DFT results

formula  symmetry  system  theory  remark  result
Ag2GaAlO4  P-3m1  O vacancy, site 2d at 1/3 2/3 0.08  r2SCAN with HSE06 band edges  further charges may be stable  full width at half maximum of the emission band at room temperature for hole capture at charge 0 0.43 eV
HfZrO4 (HZO)  P2_1  point defect N_O, site 2a: 0.43 0.14 0.37  HSE  further charges may be stable  emission FWHM at room temperature for electron capture in charge state 0 0.72 eV
Ba3As2P4O16  C2/c  C on O's site, site 8f at 0.16 0.43 0.34  r2SCAN with HSE06 band edges  -  full width at half maximum of the emission band at room temperature for hole capture at charge -1 0.84 eV
C10H14Cu2I2N4Se2  P2_1/c  point defect V_I  r2SCAN+rVV10 with HSE06 band edges  -  full width at half maximum of the emission band at room temperature for hole capture at charge 0 0.51 eV
Zr3SiO8  I-42m  point defect V_O, Wyckoff position 8i (0.2, 0.2, 0.42)  r2SCAN with HSE06 band edges  -  full width at half maximum of the emission band at room temperature for hole capture at charge 0 0.78 eV
CsBa2Ta3O10  P4/mmm  point defect Cs_Ba  r2SCAN with HSE06 band edges  further charges may be stable  emission FWHM at room temperature for electron capture in charge state 0 0.66 eV
MgSiP2 (magnesium silicon phosphide)  Pna2_1  point defect Li_Mg  r2SCAN with HSE06 band edges  further charges may be stable  emission FWHM at room temperature for electron capture in charge state 0 0.32 eV
Mg2HgCdS4  I-42m  point defect Fe_Mg  r2SCAN with HSE06 band edges  further charges may be stable  full width at half maximum of the emission band at room temperature for hole capture at charge 0 0.32 eV
Ba2Si5N8  Pmn2_1  point defect V_Ba, site 2a: 0 0.12 0  r2SCAN with HSE06 band edges  further charges may be stable  emission FWHM at room temperature for electron capture in charge state -1 0.62 eV
K3NaTh2O6  C2/c  point defect V_O, 8f site at (0.15, 0.27, 0.65)  r2SCAN with HSE06 band edges  further charges may be stable  emission FWHM at room temperature for electron capture in charge state +2 0.54 eV
HgCd7Te8  F-43m  interstitial Te  r2SCAN+rVV10 with HSE06 band edges  -  emission FWHM at room temperature for electron capture in charge state +1 0.21 eV
LiTiF5  C2/c  point defect O_F, reduced coordinates (0, 0.93, 0.25), position 4e  r2SCAN with HSE06 band edges  further charges may be stable  emission FWHM at room temperature for electron capture in charge state 0 0.99 eV
wurtzite zinc(II) oxide  -  point defect Mn_i  DD-RSH-CAM  -  emission FWHM at room temperature for electron capture in charge state +3 0.85 eV
CrVO4-type indium(III) phosphate  -  point defect S_O, Wyckoff position 8g (0.24, 0.47, 0.25)  r2SCAN with HSE06 band edges  -  emission FWHM at room temperature for electron capture in charge state +1 0.66 eV
AgCuAl2Se4  I-42m  point defect Co_Cu  r2SCAN with HSE06 band edges  further charges may be stable  full width at half maximum of the emission band at room temperature for hole capture at charge 0 0.24 eV
Li4InAsO6  C2  point defect As_In  r2SCAN with HSE06 band edges  further charges may be stable  full width at half maximum of the emission band at room temperature for hole capture at charge 0 0.76 eV
corundum (aluminium oxide)  -  point defect Na_Al  HSE  further charges may be stable  emission FWHM at room temperature for electron capture in charge state -1 0.89 eV
Ba3SnTeS4  Cmcm  point defect Nd_Ba, crystallographic site 4c, frac. coords. [0, 0.05, 0.25]  r2SCAN+rVV10 with HSE06 band edges  -  full width at half maximum of the emission band at room temperature for hole capture at charge -1 0.47 eV
TiSnO3  P2_1/m  point defect Nb_Ti  r2SCAN+rVV10 with HSE06 band edges  -  full width at half maximum of the emission band at room temperature for hole capture at charge 0 0.60 eV
Sm2CoScO6  P21/c  O vacancy, site 4e at 0.33 0.03 0.24  r2SCAN with HSE06 band edges  further charges may be stable  emission FWHM at room temperature for electron capture in charge state +2 0.58 eV
Be2Sn2As3P  C2  O on P's site  r2SCAN with HSE06 band edges  further charges may be stable  emission FWHM at room temperature for electron capture in charge state +1 0.33 eV
ZnS (zinc(II) sulfide)  P3m1  point defect V_Zn, Wyckoff position 1b at (1/3, 2/3, 0.13)  r2SCAN with HSE06 band edges  -  emission FWHM at room temperature for electron capture in charge state -1 0.35 eV
InSbSe  Cm  Cl on Se's site, site 2a at 0.89 0 0.22  r2SCAN+rVV10 with HSE06 band edges  -  full width at half maximum of the emission band at room temperature for hole capture at charge -1 0.39 eV
KSb  P2_1/c  point defect N_Sb, reduced coordinates (0.32, 0.6, 0.29), position 4e  r2SCAN+rVV10 with HSE06 band edges  -  emission FWHM at room temperature for electron capture in charge state +1 0.33 eV
Cs2LiScCl6  R-3m  point defect Gd_Li  r2SCAN+rVV10 with HSE06 band edges  further charges may be stable  full width at half maximum of the emission band at room temperature for hole capture at charge +1 0.52 eV
Ca2SnO4  Pbam  O vacancy, site 4g at 0.23 0.05 0  r2SCAN with HSE06 band edges  further charges may be stable  full width at half maximum of the emission band at room temperature for hole capture at charge +1 0.65 eV